Simulation summary

Within r2SCAN+rVV10, C11H13ClN2O5S (P-1) is found to have an energy separation ΔE to the next valence band of 0.13 eV.
B-type Sc2O3 (C2/m) was studied in DFT (r2SCAN), where its strongest IR peak position equals 327 cm⁻¹, its I_IR of the strongest band equals 1359 km/mol, its total IR intensity equals 5498 km/mol and its highest polar longitudinal optical phonon frequency equals 739 cm⁻¹.
HfPdAg (Cmcm) was studied in DFT (r2SCAN), where its wavelength of the dip in reflectivity equals 740 nm and its minimum reflectance of the dip equals 39 %.
Within DFT (r2SCAN), Ti3Ir2Ge3 (P-62m) (remark: metallic, and in good metals electrons carry most of the heat) is found to have a ratio of bulk modulus to shear modulus of 1.89, a compressional wave velocity of 5.35 km s⁻¹, a transverse sound velocity of 2.98 km s⁻¹, an average sound velocity of 3.32 km s⁻¹, a Θ_D of 393 K and a minimum phonon thermal conductivity of 1.0 W/m·K.
Within DFT (r2SCAN), Y2TaCo2 (Immm) (biaxially strained by -3% in the (001) plane) is found to have a V/N of 19 Å³ per atom.
Within DFT (r2SCAN), SrPd3Ge (Imma) is found to have an unscreened plasma frequency of 3.94 eV, a Fermi velocity v_F (rms) of 5.56 ×10⁵ m/s, a product of electrical resistivity ρ and carrier mean free path λ of 18.8 ×10⁻¹⁶ Ω m², a minimum plasma frequency of 3.70 eV, a largest principal plasma frequency of 4.11 eV and a ρ_0λ along the best axis of 16.9 ×10⁻¹⁶ Ω m².
A copper vacancy defect in C11H10Cu2I2N2S (P-1) (lattice site 2i, frac. coords [0.43, 0.41, 0.08]) was studied in r2SCAN+rVV10 with HSE06 band edges, where its (0/−) acceptor level above the valence band equals 0.32 eV and its (0/−) acceptor level below the conduction band equals 2.46 eV.
HfTa2C (Cmmm) was studied in SG4, where its E_form equals -0.5 eV/atom.
Within DFT (r2SCAN), Er2S3 (Pnma) is found to have an energy separation ΔE to the next valence band of 0.23 eV.
ErAl3(BO3)4 (R32) was studied in DFT (r2SCAN), where its O 2p PDOS per atom integrated over occupied states equals 5.0 and its band center ε_2p − E_VBM of occupied O states equals -2.96 eV.
LaBiOS2 (P4/nmm) was studied in r2SCAN+SOC (remark: The undoped crystal's own electrons and holes change the coefficient by 10 μV/K or more up to 10¹⁸ per cm³ at 600 K and up to 10¹⁹ at 900 K, and the second set's often at heavier doping and lower temperature too. Those values, of which some even have their sign reversed, hang on the gap, and on giving electrons and holes the same relaxation time. r2SCAN usually makes a gap too narrow. HSE06 gives these bands a gap of 0.68 eV), where its intrinsic a-axis conductivity normalised by the relaxation time τ at 300 K equals 0.00098 ×10¹⁸ per Ω m s, its intrinsic a-axis conductivity normalised by the relaxation time τ at 600 K equals 0.23 ×10¹⁸ per Ω m s, its intrinsic a-axis conductivity normalised by the relaxation time τ at 900 K equals 1.7 ×10¹⁸ per Ω m s, its undoped electrical conductivity over relaxation time along the c axis at 300 K equals 3.2e-06 ×10¹⁸ per Ω m s, its undoped electrical conductivity over relaxation time along the c axis at 600 K equals 0.00065 ×10¹⁸ per Ω m s and its undoped electrical conductivity over relaxation time along the c axis at 900 K equals 0.0069 ×10¹⁸ per Ω m s.
Fd-3m Si(100) on Fm-3m HfO2(110) was studied in r2SCAN+rVV10 with HSE06 band edges, where its VBM of Si relative to HfO2 equals 3.46 eV and its CBM of Si relative to HfO2 equals -0.860 eV. Measurements on the interface of Si with HfO2 find a valence band offset of 3.25 eV (Si's edge is the higher, film, XPS) and a conduction band offset of 1.47 eV (HfO2's edge is the higher, film, XPS).